Computed values

| formula | space group | functional | remark | result |
|---|---|---|---|---|
| monoclinic CdAg2GeSeSTe2 | Cm | rev-vdW-DF2 | - | unit cell volume 463.8 Å³; number of formula units Z 2 |
| hexagonal Au2LuGdSi2 | P-6m2 | r²SCAN | - | unit cell volume (Z = 1) 119.3 Å³ |
| cubic C4H12Br4FeP | F-43m | HSE06+D3 | - | unit cell volume 1383 Å³; number of formula units Z 4 |
| Co2O3 | R-3c | r2SCAN+U+rVV10 | - | unit cell volume (hexagonal axes) 252.6 Å³; number of formula units Z 6 |
| rock-salt scandium mononitride | Fm-3m | r²SCAN | - | unit cell volume (8 atoms) 91.00 Å³ |
| tetragonal CoIrBaB2 | I-4m2 | r²SCAN | - | unit cell volume (Z = 2) 164.7 Å³ |
| orthorhombic BaVS3 (barium vanadium trisulfide) | Cmc21 | r²SCAN | doubtful: this method may have relaxed the cell to another structure than the given one | unit cell volume (Z = 4) 466.8 Å³; volume per atom 23.34 Å³ |
| tetragonal DyFrTe4 | P4/nbm | r2SCAN+rVV10 | - | unit cell volume (12 atoms) 448.8 Å³ |
| orthorhombic MgSe2O5 (magnesium diselenite) | Pbcn | r²SCAN | - | unit cell volume 428.5 Å³; number of formula units Z 4; volume per atom 13.39 Å³ |
| trigonal TbK3As2 | P-3m1 | r2SCAN+rVV10 | - | unit cell volume 258.8 Å³; number of formula units Z 1 |
| orthorhombic Ti2GdNaO6 | Pmn21 | r2SCAN+U | - | unit cell volume (Z = 2) 222.8 Å³; volume per atom 11.14 Å³ |
| tetragonal PbSiGe2 | P-4m2 | r²SCAN | - | unit cell volume (Z = 4) 416.5 Å³; volume per atom 26.03 Å³ |
| cubic PbLiSb | F-43m | r²SCAN | - | unit cell volume 381.7 Å³; number of formula units Z 4 |
| Zr2AlIn | I4/mmm | LDA | - | unit cell volume 156.6 Å³; number of formula units Z 2; volume per atom 19.57 Å³ |
| hexagonal InTaZrC | P-6m2 | PET-OMat-S (machine-learned potential) | - | unit cell volume 136.1 Å³; number of atoms in the cell 8 |
| LaInO | P4/nmm | HSE | - | unit cell volume 143.7 Å³; number of atoms in the cell 6; volume per atom 23.95 Å³ |